Simulation summary

crystal  symmetry  case  method  remark  result
ordered Mg0.5Zn0.5Te  Pmn21, no. 31  -  r2SCAN+rVV10 and r2SCAN  -  Raman shift of the strongest line 62 cm^-1; area percentage of the strongest Raman peak 28; scattering efficiency of the most intense Raman band 46 ×10⁻⁹ per cm per sr; spectrally integrated Raman efficiency (all bands) 170 ×10⁻⁹ per cm per sr; average electronic contribution to the dielectric constant 6.21
SnCrRbO4  Pm, no. 6  -  r2SCAN+U  -  ΔE to next VB (same spin) 0.17 eV
GaAg2BO4  I-4, no. 82  -  r²SCAN  signs depend on the cell's orientation  electrooptic constant r63 3.99 pm/V; electrooptic constant r41 3.13 pm/V; electrooptic constant r13 1.40 pm/V; electrooptic constant r51 0.99 pm/V
Sr2GaSbO6  I4/m  -  r²SCAN  -  specific heat capacity at room temperature 0.441 J/(g K)
ordered BiSeI0.5Br0.5  Pm, no. 6  -  HSE06+D3  -  min. I–1NN distance 3.228 angstrom; longest I–neighbour distance in the first coordination sphere 3.302 angstrom
SnZn3Cu12  P4/mmm, no. 123  under 8 GPa pressure  GGA-PBEsol  -  DOS near E_F (about ±0.4 eV) 0.275 states/eV per atom
BiAc2Rb3S6  C2/m, no. 12  point defect Pb_Bi  r2SCAN+rVV10 with HSE06 band edges  -  (0/-1) thermodynamic transition level above the valence band edge 0.94 eV; (0/-1) thermodynamic transition level below the conduction band edge 2.82 eV
Mn2AlC  P63/mmc  (10-11) surface, ending in Mn over C and, on the other side, ending in Al over Mn and C  r²SCAN  -  mean surface energy γ 1.82 J m⁻²; mean surface stress (f_xx + f_yy)/2 (tension positive) 1.2 N/m
Ra2B5O9I  Pnn2, no. 34  point defect F_O, Wyckoff position 4c at (0.06, 0.28, 0.42)  r2SCAN with HSE06 band edges  -  number of unpaired electrons per defect of charge +1 0.00; number of unpaired electrons per defect of charge 0 1; number of unpaired electrons per defect of charge -1 0.00
film of Ibam silicon diselenide (110) on Pnma germanium selenide (100)  -  -  r2SCAN+rVV10 with HSE06 band edges  -  E_v(SiSe2) - E_v(GeSe) -1.41 eV; E_c(SiSe2) - E_c(GeSe) -0.08 eV
PuHg3Te2F6  C2/m, no. 12  -  r2SCAN+rVV10  -  energy above the hull (EAH) 0.0 meV/atom; cohesive energy 3.51 eV atom⁻¹; density 8.68 g/cc
WBaO4  P21/c, no. 14  point defect C_O, 4e site (0.22, 0.73, 0.55)  HSE  further charges may be stable  (+4/+2) thermodynamic transition level above the valence band edge 2.69 eV; (+4/+2) thermodynamic transition level below the conduction band edge 2.44 eV; (+2/+1) thermodynamic transition level above the valence band edge 2.73 eV; (+2/+1) thermodynamic transition level below the conduction band edge 2.40 eV; (+1/0) thermodynamic transition level above the valence band edge 3.24 eV; (+1/0) thermodynamic transition level below the conduction band edge 1.89 eV
Cs6HgS4  P63mc  -  r2SCAN+rVV10  -  minimum Hg–S interatomic distance 2.64 angstrom; minimum Cs–S interatomic distance 3.39 angstrom
SnCaSr  Pnma, no. 62  point defect Li_Ca, growth conditions giving the lowest defect formation energy  r2SCAN with HSE06 band edges  -  formation energy in the 0 charge state with the Fermi level at the valence band maximum 0.49 eV; formation energy in the -1 charge state with the Fermi level at the valence band maximum 0.50 eV
Pt3Ni  Pnma, no. 62  -  r²SCAN  -  Ni-3d N(E_F) per eV per Ni atom 1.04; Pt-5d N(E_F) per eV per Pt atom 0.83
SnRh2Nb  I4/mmm, no. 139  -  HSE  -  mean atomic volume 15.9 A^3/atom
GaAl4P4Sb  Cm  neutral P vacancy (site 2 of 4), 30-atom cell, from the pure elements  SevenNet-0 (machine-learned potential)  -  E_form 2.80 eV
TaCrF6  I4/mmm, no. 139  (001) face, terminated by F over CrTaF4, from the bulk band edges  r²SCAN  -  E_vac − E_VBM 4.21 eV
half-Heusler BiRhHf  -  -  r²SCAN  -  ratio of bulk modulus to shear modulus 2.44; longitudinal acoustic velocity 4.14 km/s; shear wave velocity 2.13 km/s; Debye velocity 2.38 km/s; θ_D 255 K; minimum lattice contribution to the thermal conductivity 0.60 W m⁻¹ K⁻¹
spinel Mg2GeO4  -  -  r²SCAN  -  principal EFG component V_zz at the Mg site 0.94 ×10²¹ V/m²; η_Q(Mg) 0.00; Mg quadrupolar coupling constant C_Q (absolute value) 4.50 MHz; maximum magnesium nuclear quadrupole resonance (NQR) frequency 1.35 MHz; principal EFG component V_zz at the Ge site 0.00 ×10²¹ V/m²; principal EFG component V_zz at the O site 11.3 ×10²¹ V/m²
ordered Mg0.6Hg0.4Se  I-4m2, no. 119  -  a calculation of effective masses (r2SCAN on HSE06's structure, without spin-orbit coupling)  -  energy separation between the CBM and the opposite-spin conduction band edge 0.00 eV; vertical energy gap from the conduction band edge to the next band up 2.10 eV; minimum VB1–VB2 splitting over states near the VBM 0.00 eV; minimum eigenvalue of the hole effective-mass tensor 0.60 m₀; largest principal effective mass of holes 22.09 m₀; energy separation between the VBM and the opposite-spin valence band edge 0.00 eV
Sn2Lu2O7  Fd-3m, no. 227  point defect Sn_i  r2SCAN with HSE06 band edges  further charges may be stable  emission linewidth at room temperature for electron capture by the +3 charge state 0.70 eV
SnAg2SrS4  I222, no. 23  -  r²SCAN  -  Raman shift of the strongest line 330 cm^-1; area percentage of the strongest Raman peak 53; scattering efficiency of the most intense Raman band 5600 ×10⁻⁹ per cm per sr; spectrally integrated Raman efficiency (all bands) 11000 ×10⁻⁹ per cm per sr; average electronic contribution to the dielectric constant 6.24
RbGaH2AsO4F3  C2/c  -  r²SCAN  -  slope of E_g versus pressure 60.6 meV/GPa; calculated band gap volume deformation potential -1.73 eV; calculated volume deformation potential of the minimum direct band gap -1.83 eV; B 28.5 GPa